1. Sr₂LaBiO₆ (No. 12): DFT-r2SCAN hole mass (at 10° from the normal to the ab plane) 1.4 m_e, hole mass (along b) 1.8 m_e, hole mass (at 10° from a) 3.5 m_e
2. Ta₂O₅ (tantalum pentoxide) (No. 5): DFT-r2SCAN field gradient Vzz (Ta) -44.5 ×10²¹ V/m², field gradient's asymmetry (Ta) 0.92, quadrupole coupling size (Ta) 3408 MHz, highest NQR line (Ta) 664 MHz
3. Ba5Bi3F (I4/mcm): r2SCAN+rVV10 elastic constant (C11) 52.3 GPa, elastic constant (C12) 14.3 GPa, elastic constant (C13) 19.2 GPa, elastic constant (C33) 41.8 GPa, elastic constant (C44) 19.5 GPa, elastic constant (C66) 23.5 GPa
4. Na₆AgCl₈ (No. 225): DFT-r2SCAN energy of formation -1.77 eV per atom
5. GaAlSe3 (Cc), (010) surface, ending in AlSe2 over Ga2Se2, from the bulk band edges: r2SCAN+rVV10 surface electron affinity 3.75 eV
6. IrPt₄ (No. 166): DFT-r2SCAN shear modulus 79.7 GPa, Young's modulus 219 GPa, Poisson ratio 0.37, density 21.4 g/cm³, hydrostatic bulk modulus 290 GPa, universal anisotropy index 0.34
7. Ca₃MgHf₂Zr₂O₁₂ (No. 86): DFT-r2SCAN volume 12.6 Å³ per atom
8. Cs₃La₂US₆ (No. 12): DFT-HSE06 theoretical band gap 0.91 eV
9. Zn₄Se₃Te (No. 121), neutral Se-on-Te antisite defect (Se(Te)), 32-atom supercell, referenced to the pure elements: PET-OMat-S (machine-learned potential) defect formation energy -0.50 eV
10. Zn5SeTe4 (I-4m2): Stillinger-Weber (force field) lowest optical phonon at the zone centre (negative if imaginary) 46.88 cm⁻¹
11. K₃Lu₃SeS₅ (No. 157): DFT-HSE06 volume 25.8 Å³ per atom
12. C₁₀H₈N₄O₃S (No. 4): r2SCAN+rVV10 shifted to the HSE06 gap onset of direct absorption at 1 per μm 4.39 eV, theoretical onset above band gap 0.14 eV, onset of direct absorption at 10 per μm 4.40 eV, direct absorption at 589 nm 0.00 per μm, efficiency of an ideal solar cell 0.5 μm thick by direct absorption 0.0 %
13. CsRb₃I₄ (No. 221): r2SCAN+rVV10 shifted to the HSE06 gap onset of direct absorption at 10 per μm 5.62 eV, direct absorption at 589 nm 0.00 per μm, efficiency of an ideal solar cell 0.5 μm thick by direct absorption 0.0 %
14. Ta₂MoMnRu₂ (No. 107): DFT-PBEsol density of states within about 0.4 eV of the Fermi level 0.900 states/eV per atom, shear modulus (Hill average) 89.31 GPa, Young's modulus (Hill average) 241.1 GPa, Poisson's ratio (Hill average) 0.350, longitudinal speed of sound in a polycrystal 5.351 km/s, transverse speed of sound in a polycrystal 2.572 km/s
15. Zr₃Zn₃C (No. 227), (110)-oriented surface, terminated by Zr₂Zn₃C over Zn: DFT-r2SCAN work function 3.60 eV
16. NaCl-type ytterbium monoselenide: SCAN elastic constant C33 155 GPa, elastic constant C44 32.1 GPa, elastic constant C66 32.1 GPa